DFT results

r²SCAN predicts that MgAu5Ag2 in I4/mmm has a volume of the unit cell (Z = 2) of 277.1 Å³ and a volume per atom of 17.32 Å³.
WC gives LaHTeS in Pm a volume of the unit cell of 201.0 Å³ and a number of formula units Z of 2.
GGA-PBEsol gives Sc4ZrRh in C2/m a volume of the unit cell (Z = 2) of 249.6 Å³ and a volume per atom of 20.80 Å³.
PET-OMAD-S (machine-learned potential) gives CdZnTe2 in P-4m2 a volume of the unit cell of 124.1 Å³, a number of formula units Z of 1 and a volume per atom of 31.02 Å³.
GGA-PBEsol gives wurtzite GaN in P6_3mc a volume of the unit cell (4 atoms) of 45.43 Å³ and a volume per atom of 11.36 Å³.
PET-MAD-S 1.6 (machine-learned potential) gives HfZr2TiO8 in Amm2 a volume of the unit cell of 263.0 Å³ and a number of formula units Z of 2.
r²SCAN predicts that Th2TiO6 in C2/c has a volume of the unit cell (36 atoms) of 507.6 Å³.
r²SCAN predicts that rutile TiO2 in P4_2/mnm has a volume of the unit cell (Z = 2) of 62.65 Å³.
PET-OMAD-S (machine-learned potential) gives ZrAg2Ga in I4/mmm a volume of the unit cell of 141.3 Å³ and a number of atoms in the cell of 8.
PET-MAD-S 1.6 (machine-learned potential) gives TiNbCN in P4/mmm a volume of the unit cell of 42.01 Å³, a number of formula units Z of 1 and a volume per atom of 10.50 Å³.
SevenNet-0 (machine-learned potential) gives Co6PdGe4 in P3m1 a volume of the unit cell of 147.5 Å³ and a number of atoms in the cell of 11.
r²SCAN predicts that CoF4 in Cmce has a volume of the unit cell (Z = 4) of 248.2 Å³.
GGA-PBEsol gives HfZr3Ru4Co16 in P-43m a volume of the unit cell (24 atoms) of 297.7 Å³ and a volume per atom of 12.41 Å³.
SOGGA predicts that Au2Sn3In in P-6m2 has a volume of the unit cell of 137.9 Å³, a number of atoms in the cell of 6 and a volume per atom of 22.98 Å³.
r²SCAN predicts that La5In3S in P-1 has a volume of the unit cell (Z = 2) of 562.5 Å³.
PBE+D3(BJ) gives Sb2OTe2 in C2/m a volume of the unit cell of 525.7 Å³, a number of formula units Z of 4 and a volume per atom of 26.28 Å³.
r²SCAN gives BaPbSn2O6 in P4/mmm a volume of the unit cell (Z = 1) of 138.2 Å³.
PET-OMat-S (machine-learned potential) gives Ga2AlP2N in P3m1 a volume of the unit cell (6 atoms) of 105.8 Å³ and a volume per atom of 17.63 Å³.
rev-vdW-DF2 gives Ge4SeS3 in Cm a volume of the unit cell of 385.5 Å³, a number of formula units Z of 2 and a volume per atom of 24.09 Å³.
r²SCAN predicts that Cs2KNa2ReO6 in C2/m has a volume of the unit cell (Z = 2) of 447.1 Å³ and a volume per atom of 18.63 Å³.
GGA-PBE gives CsAg3O2 in P-3m1 a volume of the unit cell of 166.3 Å³ and a number of formula units Z of 1.
r²SCAN gives BaCo2SnN2 in P2_1/c a volume of the unit cell of 867.4 Å³ and a number of formula units Z of 8.
GGA-PBEsol gives MgZn4SSe4 in Imm2 a volume of the unit cell of 448.9 Å³, a number of formula units Z of 2 and a volume per atom of 22.44 Å³.
r²SCAN+D3(BJ) predicts that LiAgSO4 in I-4 has a volume of the unit cell (Z = 2) of 191.1 Å³.
r²SCAN predicts that RbPbNpO6 in Imma has a volume of the unit cell of 665.3 Å³, a number of atoms in the cell of 36 and a volume per atom of 18.48 Å³.
GGA-PBEsol gives La2S2Te in Immm a volume of the unit cell (10 atoms) of 348.0 Å³.
r²SCAN predicts that In3AsSb2 in Imm2 has a volume of the unit cell of 394.8 Å³ and a number of atoms in the cell of 12.
r²SCAN predicts that Cu2HgGeS4 in Fmm2 has a volume of the unit cell of 636.9 Å³ and a number of formula units Z of 4.
r²SCAN predicts that antifluorite K2O in Fm-3m has a volume of the unit cell (Z = 4) of 257.6 Å³.
rSCAN gives YPt3P in P4mm a volume of the unit cell of 86.83 Å³ and a number of formula units Z of 1.
MS-PBEl gives Ta2NbCN2 in Pm a volume of the unit cell (Z = 1) of 69.99 Å³ and a volume per atom of 11.67 Å³.
MS0 predicts that SrScRu2Ge2 in P4mm has a volume of the unit cell of 127.0 Å³, a number of atoms in the cell of 6 and a volume per atom of 21.16 Å³.